Simulation summary

PdSi (Cmcm) by optB88-vdW → volume of the unit cell (8 atoms) 127.0 Å³
WC-type NbN (P-6m2) by vdW-DF-cx → unit cell volume 21.43 Å³, number of atoms in the cell 2
matlockite-type PbBrF by r²SCAN+rVV10 → volume of the unit cell (6 atoms) 131.4 Å³
Cu1 S8 Se1 (No. 5) by DFT-PBE → volume of the conventional unit cell 1523 Å³, number of atoms in the cell 40
Si5 Yb3 (No. 189) by DFT (r2SCAN) → unit-cell volume (8 atoms) 158.2 Å³
Sc(SCN)Cl2 (P-1) by r²SCAN+D4 → cell volume (Z = 2) 278.0 Å³
As1 P2 Sb1 (No. 8) by HSE06+D3(BJ) (remark: doubtful: it relaxed to a cell whose proportions differ from the given one's by over 8%) → unit cell volume (Z = 6) 534.0 Å³
YLuS2Te (C2) by PET-OMat-S (machine-learned potential) → cell volume 294.5 Å³, number of atoms in the cell 10, volume per atom 29.45 Å³
Cd1 Hg3 S1 Te3 (No. 38) by hybrid DFT (HSE06) → unit cell volume 527.2 Å³, number of atoms in the cell 16, volume per atom 32.95 Å³
Cd4 P3 Rb1 (No. 12) by DFT-PBE → cell volume 416.2 Å³, number of atoms in the cell 16
Cd1 In1 Sr1 (No. 12) by DFT (r2SCAN) → cell volume (12 atoms) 351.4 Å³
scheelite-type NaLaW2O8 (No. 82) by DFT (r2SCAN) → unit-cell volume 332.6 Å³, number of formula units Z 2, volume per atom 13.86 Å³
γ′-Ni3Al by DFT (r2SCAN) → volume of the unit cell 43.85 Å³, number of formula units Z 1
N2 Sc1 Ti1 (No. 123) by DFT (r2SCAN) → unit-cell volume 41.32 Å³, number of formula units Z 1, volume per atom 10.33 Å³
B9 Cr2 Mn7 Si2 (No. 63) by DFT (r2SCAN) → volume of the unit cell 705.6 Å³, number of atoms in the cell 80, volume per atom 8.820 Å³
Be1 Cd1 Ge1 O2 S2 (No. 5) by DFT (r2SCAN) → volume of the unit cell (Z = 2) 223.2 Å³, volume per atom 15.94 Å³